- Pr3CCl5 (C2/c, no. 15): r2SCAN+rVV10 mean Bader effective charge QB of Pr 1.93 e, mean Bader effective charge QB of C -1.89 e, mean Bader effective charge QB of Cl -0.78 e
- ScSrRbCl6 (P-31c, no. 163): r2SCAN+rVV10 mean Bader effective charge QB of Rb 0.88 e, mean Bader effective charge QB of Sr 1.63 e, mean Bader effective charge QB of Sc 2.03 e, mean Bader effective charge QB of Cl -0.76 e
- Ba3NiC3N3 (P63/m, no. 176): r²SCAN mean Bader effective charge QB of Ba 1.38 e, mean Bader effective charge QB of Ni 0.13 e, mean Bader effective charge QB of C 0.30 e, mean Bader effective charge QB of N -1.70 e
- K4OF2 (Pbam, no. 55): r²SCAN mean Bader effective charge QB of K 0.82 e, mean Bader effective charge QB of O -1.50 e, mean Bader effective charge QB of F -0.88 e
- Cs6TaP4 (P63mc): r2SCAN+rVV10 mean Bader effective charge QB of Cs 0.71 e, mean Bader effective charge QB of Ta 1.56 e, mean Bader effective charge QB of P -1.46 e
- Ca2MgFeC4O12 (P-1, no. 2): r2SCAN+U mean Bader effective charge QB of Ca 1.67 e, mean Bader effective charge QB of Mg 1.78 e, mean Bader effective charge QB of Fe 1.56 e, mean Bader effective charge QB of C 2.38 e, mean Bader effective charge QB of O -1.35 e
- Hf4FeS8 (C2/m, no. 12): r²SCAN mean Bader effective charge QB of Fe 0.93 e, mean Bader effective charge QB of Hf 2.13 e, mean Bader effective charge QB of S -1.18 e
- antiperovskite RhFe3N: r²SCAN mean Bader effective charge QB of Fe 0.78 e, mean Bader effective charge QB of Rh -0.78 e, mean Bader effective charge QB of N -1.54 e
- IrRuNiV (Pmmm, no. 47): r²SCAN mean Bader effective charge QB of V 1.28 e, mean Bader effective charge QB of Ni -0.09 e, mean Bader effective charge QB of Ru -0.30 e, mean Bader effective charge QB of Ir -0.90 e
- W2TlRb3S8 (P-3m1, no. 164): r2SCAN+rVV10 mean Bader effective charge QB of Rb 0.87 e, mean Bader effective charge QB of Tl 0.65 e, mean Bader effective charge QB of W 1.84 e, mean Bader effective charge QB of S -0.87 e
- Na4HgBr4 (I4/m): r2SCAN+rVV10 mean Bader effective charge QB of Na 0.87 e, mean Bader effective charge QB of Hg -0.03 e, mean Bader effective charge QB of Br -0.86 e
- ScCrRh4Ga2 (P4/mmm): r²SCAN mean Bader effective charge QB of Sc 1.57 e, mean Bader effective charge QB of Cr 0.97 e, mean Bader effective charge QB of Rh -0.84 e, mean Bader effective charge QB of Ga 0.41 e
- EuTl2LiCl6 (P21/c, no. 14): r2SCAN+rVV10 mean Bader effective charge QB of Li 0.92 e, mean Bader effective charge QB of Tl 0.78 e, mean Bader effective charge QB of Eu 1.97 e, mean Bader effective charge QB of Cl -0.74 e
- BiLi2IO6 (R-3, no. 148): r²SCAN mean Bader effective charge QB of Li 0.90 e, mean Bader effective charge QB of Bi 2.12 e, mean Bader effective charge QB of I 3.65 e, mean Bader effective charge QB of O -1.26 e
- Ru2MgSrO8 (P-3m1, no. 164): r²SCAN mean Bader effective charge QB of Sr 1.70 e, mean Bader effective charge QB of Mg 1.78 e, mean Bader effective charge QB of Ru 2.14 e, mean Bader effective charge QB of O -0.97 e
- Ir4InSe8 (F-43m, no. 216): r²SCAN mean Bader effective charge QB of In 1.02 e, mean Bader effective charge QB of Ir 0.27 e, mean Bader effective charge QB of Se -0.26 e
- Pd2YbSi2 (I4/mmm, no. 139): r²SCAN mean Bader effective charge QB of Yb 1.53 e, mean Bader effective charge QB of Pd -0.81 e, mean Bader effective charge QB of Si 0.05 e
- Ag2Ga13 (R-3m): r²SCAN mean Bader effective charge QB of Ag -0.08 e, mean Bader effective charge QB of Ga 0.01 e
- Ir3Rh2S8 (C2/m, no. 12): r²SCAN mean Bader effective charge QB of Rh 0.56 e, mean Bader effective charge QB of Ir 0.62 e, mean Bader effective charge QB of S -0.37 e
- AmO3H3 (P63/m, no. 176): r²SCAN mean Bader effective charge QB of Am 2.20 e, mean Bader effective charge QB of O -1.28 e, mean Bader effective charge QB of H 0.54 e
- ZnRhSc2 (Fm-3m, no. 225): r²SCAN mean Bader effective charge QB of Sc 1.53 e, mean Bader effective charge QB of Rh -2.08 e, mean Bader effective charge QB of Zn -0.97 e
- Pd6MnCa (P4/mmm, no. 123): r²SCAN mean Bader effective charge QB of Ca 1.33 e, mean Bader effective charge QB of Mn 0.99 e, mean Bader effective charge QB of Pd -0.39 e
- AgKP2O6 (P21/c, no. 14): r²SCAN mean Bader effective charge QB of K 0.90 e, mean Bader effective charge QB of Ag 0.73 e, mean Bader effective charge QB of P 3.85 e, mean Bader effective charge QB of O -1.56 e
- Ni2Rh3Ir2 (P-1): r²SCAN mean Bader effective charge QB of Ni 0.24 e, mean Bader effective charge QB of Rh -0.02 e, mean Bader effective charge QB of Ir -0.21 e
- PdCdNa2F6 (P21/c, no. 14): r²SCAN mean Bader effective charge QB of Na 0.91 e, mean Bader effective charge QB of Cd 1.49 e, mean Bader effective charge QB of Pd 1.12 e, mean Bader effective charge QB of F -0.74 e
- NpYCs2O6 (R-3m, no. 166): r²SCAN mean Bader effective charge QB of Cs 0.86 e, mean Bader effective charge QB of Y 2.22 e, mean Bader effective charge QB of Np 2.88 e, mean Bader effective charge QB of O -1.14 e
- NdNaSe2 (R-3m, no. 166): r2SCAN+rVV10 mean Bader effective charge QB of Na 0.86 e, mean Bader effective charge QB of Nd 1.88 e, mean Bader effective charge QB of Se -1.37 e
- Sn8IrLa4 (Pmm2, no. 25): r²SCAN mean Bader effective charge QB of La 1.43 e, mean Bader effective charge QB of Ir -1.51 e, mean Bader effective charge QB of Sn -0.53 e
- NbCoRbS3 (P21/m, no. 11): r²SCAN mean Bader effective charge QB of Rb 0.82 e, mean Bader effective charge QB of Co 0.49 e, mean Bader effective charge QB of Nb 1.82 e, mean Bader effective charge QB of S -1.04 e
- Al3Co4Si (P4/mmm, no. 123): r²SCAN mean Bader effective charge QB of Co -1.64 e, mean Bader effective charge QB of Al 2.05 e, mean Bader effective charge QB of Si 0.40 e
- Ba2CaSbO6 (R-3): r²SCAN mean Bader effective charge QB of Ba 1.60 e, mean Bader effective charge QB of Ca 1.57 e, mean Bader effective charge QB of Sb 3.06 e, mean Bader effective charge QB of O -1.30 e
- Hf2InTe4 (P2/m, no. 10): r2SCAN+rVV10 mean Bader effective charge QB of In 0.62 e, mean Bader effective charge QB of Hf 1.73 e, mean Bader effective charge QB of Te -1.02 e